DFT results

Task: estimate the linear response in r2SCAN result for Sc4Ir7Si6 (Im-3m).
Answer: electron-phonon coupling λ in r2SCAN 0.29

Q: What does linear response in r2SCAN give for C15 CaPt2 (Fd-3m)?
A: The electron-phonon coupling λ in r2SCAN is 0.50.

Task: estimate the linear response in r2SCAN result for TaSiAs (#129).
Answer: electron-phonon coupling λ in r2SCAN 0.28